First-principles data

Task: estimate the LAK result for Ce2HfO6 [P-3m1].
Answer: cell volume (Z = 1) 115.3 Å³

Q: What does vdW-DF give for hcp cobalt [P6$_3$/mmc]?
A: The unit cell volume (2 atoms) is 22.78 Å³ and the volume per atom is 11.39 Å³.

Q: What does DFT-r2SCAN give for Sc$_3$PS$_2$ [Immm]?
A: The unit cell volume is 217.1 Å³ and the number of atoms in the cell is 12.

Q: What does DFT-r2SCAN give for Zr$_2$CuGa$_3$ [P6$_3$/mmc]?
A: The unit cell volume (Z = 2) is 197.4 Å³.

Q: What does DFT-r2SCAN give for phenacite-type germanium nitride?
A: The unit cell volume (14 atoms) is 172.6 Å³.

Q: What does DFT-r2SCAN give for InAsO$_3$ [Pnma]?
A: The cell volume (Z = 4) is 250.4 Å³.

Q: What does MACE-MPA-0 (machine-learned potential) give for SnRuAs$_2$ [R3m]?
A: The cell volume V (hexagonal axes, Z = 3) is 283.7 Å³.

Task: estimate the DFT-r2SCAN result for Ti2GeSi3 [C2221].
Answer: unit-cell volume 346.3 Å³ and number of formula units Z 4

Q: What does r²SCAN+rVV10 give for KBeP [P4/nmm]?
A: The unit cell volume is 115.3 Å³ and the number of atoms in the cell is 6.

Task: estimate the DFT-HSE06 result for Na$_2$LiBi [P6$_3$/mmc].
Answer: volume of the unit cell 217.6 Å³ and number of formula units Z 2

Task: estimate the DFT-HSE06 result for Li$_2$MgSbH [P4/mmm].
Answer: cell volume 76.60 Å³ and number of atoms in the cell 5

Task: estimate the DFT-PBEsol result for MnTiF$_6$ (manganese hexafluorotitanate) [R$\bar{3}$].
Answer: unit cell volume (hexagonal axes) 348.8 Å³ and number of atoms in the cell 24

Task: estimate the DFT-r2SCAN result for SrLaCuO$_4$ [I4mm].
Answer: unit cell volume 183.5 Å³ and number of atoms in the cell 14

Task: estimate the DFT-r2SCAN result for Zr$_8$C$_4$N [R$\bar{3}$m].
Answer: unit cell volume (hexagonal axes) 617.4 Å³ and number of formula units Z 3

Task: estimate the DFT-r2SCAN result for Ti$_3$Ir$_2$In$_3$ [P$\bar{6}$2m].
Answer: cell volume (8 atoms) 141.3 Å³ and volume per atom 17.66 Å³

Q: What does DFT-PBEsol give for Sc3Ru4In [C2/m]?
A: The unit cell volume (16 atoms) is 255.2 Å³.

Q: What does DFT-r2SCAN give for Si$_4$C$_3$Ge [P$\bar{4}$3m]?
A: The cell volume is 101.2 Å³, the number of formula units Z is 1 and the volume per atom is 12.65 Å³.

Task: estimate the DFT-r2SCAN result for CsRh$_2$PbBi [I4mm].
Answer: unit cell volume 297.7 Å³ and number of formula units Z 2

Q: What does DFT-PBEsol give for Pb$_8$S$_3$Se$_5$ [Pmmm]?
A: The unit cell volume is 439.1 Å³, the number of atoms in the cell is 16 and the volume per atom is 27.45 Å³.

Q: What does DFT-r2SCAN give for R8 Si [R-3]?
A: The volume of the conventional unit cell (hexagonal axes, 24 atoms) is 436.3 Å³.

Q: What does r²SCAN+U give for Ba$_4$Y$_2$Fe$_2$O$_{11}$ [Pmc2$_1$]?
A: The cell volume V (38 atoms) is 596.6 Å³.

Task: estimate the DFT-r2SCAN result for RbRu$_2$P$_2$ [I4/mmm].
Answer: unit cell volume (10 atoms) 214.7 Å³

Task: estimate the DFT-r2SCAN result for K$_6$TaNb$_5$O$_{18}$ [Pm].
Answer: conventional cell volume 388.8 Å³ and number of atoms in the cell 30

Q: What does rev-vdW-DF2 give for Ta$_2$P$_3$ [P$\bar{6}$m2]?
A: The volume of the conventional unit cell is 84.03 Å³ and the number of atoms in the cell is 5.